cobalt triantimonide (Im-3, no. 204) / HSEsol / calculated band gap Eg 0.72 eV; vs expt.: band gap 0.04 eV (from Shubnikov-de Haas data, p-type)
GeIrO₄ (Cmmm, no. 65) / DFT-r2SCAN / B0 267 GPa
TiNbFe2 (P4/mmm) / DFT-r2SCAN / 3d orbital population per Ti atom (occupied states) 2.9 / occupied Ti 3d band center relative to the Fermi level -1.97 eV / 4d orbital population per Nb atom (occupied states) 4.3 / occupied Nb 4d band center relative to the Fermi level -2.69 eV / 3d orbital population per Fe atom (occupied states) 6.8 / occupied Fe 3d band center relative to the Fermi level -2.09 eV
HfZrN₂ (P6₃/mmc, no. 194) / Eliashberg theory (on r²SCAN's linear response, with PBEsol's spin-orbit correction) / electronic heat capacity coefficient calculated with r2SCAN, after any correction for spin-orbit interaction 0.63 mJ/(mol K²) / Tc (anisotropic Eliashberg, r2SCAN, any SOC correction included) 0.0 K / electron-phonon coupling constant λ 0.108 / Tc from the isotropic Eliashberg equations using r2SCAN with any SOC correction applied 0.0 K / λ × mean-squared phonon energy from r2SCAN (SOC correction included, if any) 216 meV² / electron-phonon-coupling-weighted log-average phonon energy 33.2 meV
NaAg₃HfS₄ (P-43m, no. 215) / MACE-MPA-0 (machine-learned potential) (remark: without LO-TO splitting) / highest optical phonon frequency at Γ 356 cm^-1
CsNa₂LaI₆ (R3, no. 146) / DFT-PBEsol / single-crystal elastic constant C33 15.87 GPa / single-crystal elastic constant C44 4.17 GPa / Poisson's ratio (Hill) 0.352 / polycrystalline longitudinal elastic wave velocity vl 1.962 km s⁻¹ / transverse wave speed cT in a polycrystalline solid 0.938 km s⁻¹ / ΘD (elastic) 89.11 K
Heusler Ni₂TaAl / B3LYP / formation energy per atom -0.52 eV per atom
InGaSb₂(100) [zincblende (110)]/AgI(110) junction / r²SCAN+rVV10 with dielectric-dependent hybrid r²SCAN band edges (remark: not checked against measurements) / valence band offset (film relative to the substrate) 1.60 eV / conduction band offset (film relative to the substrate) -1.32 eV
B2 TiOs (Pm-3m, no. 221) / r²SCAN + SOC (remark: The undoped crystal's own electrons and holes change the coefficient by 10 μV/K or more up to 10²¹ per cm³ at 300 K, up to 10²¹ at 600 K and up to 10²¹ at 900 K, and the second set's often at heavier doping and lower temperature too. Those values hang on the overlap, and on giving electrons and holes the same relaxation time. HSE06 gives these bands no gap) / Seebeck coefficient S (undoped, DOS scattering, 300 K) 2 μV K⁻¹ / Seebeck coefficient S (undoped, DOS scattering, 600 K) 4 μV K⁻¹ / Seebeck coefficient S (undoped, DOS scattering, 900 K) 5 μV K⁻¹
Zn5SeS4 (I-4m2), S on Zn's site, site 4e at 0 0 0.2, in the growth that favours it most / r²SCAN with HSE06 band edges / defect formation energy at the valence band maximum (q = +2) 1.79 eV / defect formation energy at the valence band maximum (q = +1) 1.90 eV / defect formation energy at the valence band maximum (q = 0) 2.53 eV / defect formation energy at the valence band maximum (q = -1) 4.46 eV / defect formation energy at the valence band maximum (q = -2) 6.50 eV
GeAsSe (Pnna, no. 52) / phonons at Γ and the response to a field (r²SCAN+rVV10) / total (electronic + ionic) dielectric constant passed to AMSET 10.8 / effective polar optical phonon energy 16 meV
Li₂SnSe₃ (Cc, no. 9), (11-1) surface, top layer half a plane of Se, then 2 Li, from the bulk band edges / DFT-HSE06 / surface ionisation energy 6.09 eV
SrYIn4O8 (R3m) / DFT-r2SCAN / DOS at the Fermi level 0.11 per eV per atom
KEuPO₄ (Pnma, no. 62) / DFT-r2SCAN / electron DOS mass mde 0.31 m_e / Nc at room temperature 4.3e+18 cm^-3 / E(next same-spin CB) − E(lowest CB) 0.89 eV / spin splitting between the conduction band edges 0.35 eV / hole DOS mass mdh 45 m_e / valence band effective density of states Nv at room temperature 7.7e+21 cm^-3
rubidium pentasulfide (P2₁2₁2₁, no. 19), for T = 300 K / r²SCAN+rVV10 / a-axis lattice thermal conductivity of a single 100 nm grain 0.39 W/m-K / lattice contribution to the thermal conductivity along b within one grain of size 100 nm 0.51 W/m-K / c-axis κph within one 100 nm crystallite 0.31 W/m-K
arsenic triselenide (P-1, no. 2), point defect Br_Se, on the 2i (0.32, 0.78, 0.89) site / DFT-HSE06 / (+1/0) charge transition level above the VBM 0.87 eV / (+1/0) charge transition level below the CBM 1.03 eV / (0/-1) charge transition level above the VBM 1.23 eV / (0/-1) charge transition level below the CBM 0.67 eV